At the r²SCAN+U level, GaCu2DySr2O7 (space group Ima2, #46) shows a V_zz at the Sr nucleus of -3.24 ×10²¹ V/m², an asymmetry parameter of the electric field gradient at Sr of 0.52, a Sr quadrupolar coupling constant C_Q (absolute value) of 23.9 MHz, a maximum strontium nuclear quadrupole resonance (NQR) frequency of 3.90 MHz, a V_zz at the Cu nucleus of -9.57 ×10²¹ V/m² and an asymmetry parameter of the electric field gradient at Cu of 0.04.
According to SOGGA, Se_Si (site 1 of 2) in beta-B3Si (substitution level 1/16) has a substitution energy of 0.6 eV.
According to hybrid DFT (HSE06), lithium nitrate (space group P6_322, #182) has a computed minimum direct band gap of 4.83 eV.
According to DFT (r2SCAN), RhZr3 (space group I-42m, #121) has a n(Zr 4d) per atom summed over filled states of 3.0, a band center ε_4d − E_F of occupied Zr states of -1.65 eV, a n(Rh 4d) per atom summed over filled states of 8.3 and a band center ε_4d − E_F of occupied Rh states of -3.22 eV.
At the PET-MAD-S 1.6 (machine-learned potential) level, AlInP2 (space group P-4m2, #115) (-3% biaxial strain parallel to (100)) shows a volume per atom of 22 Å3/atom.
At the DFT (r2SCAN) level, LuMoGe (space group I4/mmm) shows a formation energy from the elements of -0.5 eV per atom.
At the DFT-PBEsol level, a neutral C interstitial in Zr2NbPt9 (space group P4/mmm) (24-atom cell) (remark: doubtful: the average over energy may be far from the value at the Fermi level itself, and can even change the other way) shows a density of electronic states g(E) within roughly 0.4 eV on either side of the Fermi level of 0.461 states/eV per atom.
At the DFT (r2SCAN) level, YAu3O6 (space group C2/m) shows a formation energy from the elements of -1.1 eV per atom.